DFT results

Q: What does HSE06 give for the Cs_{Cd} defect in Cs2CdSn3Se8 in No. 19?
A: The E(+/-) - E_VBM is 1.00 eV and the E_CBM - E(+/-) is 1.02 eV.

Q: What does r2SCAN with HSE06 band edges give for the Be_{i} defect in K2Na4Be2O5 in No. 136 (remark: further charges may be stable)?
A: The zero-phonon line (ZPL) for hole capture at q = +1 is 2.92 eV, the relaxation energy for hole capture in charge state +1 is 1.54 eV, the average vibrational quantum for hole capture by a center of charge +1 is 73 meV, the classical hole capture barrier (q = +1) is 0.31 eV, the emission peak energy for radiative hole capture in charge state +1 is 1.38 eV and the emission FWHM at 300 K for hole capture in charge state +1 is 0.84 eV.

Task: estimate the r2SCAN result for Sr2YGaS5 in No. 36 (at 300 K).
Answer: phonon frequency below which 50% of the heat is carried for a grain size of 100 nm 62 cm⁻¹ and phonon frequency below which 90% of the heat is carried for a grain size of 100 nm 141 cm⁻¹

Task: estimate the r2SCAN result for Zr4C2SbTe in No. 187.
Answer: antimony 5p band centre (filled states only, Fermi level at zero) -3.09 eV, occupation n_5s per Te atom 1.7, tellurium 5s band centre (filled states only, Fermi level at zero) -12.40 eV, occupation n_5p per Te atom 4.4 and tellurium 5p band centre (filled states only, Fermi level at zero) -4.07 eV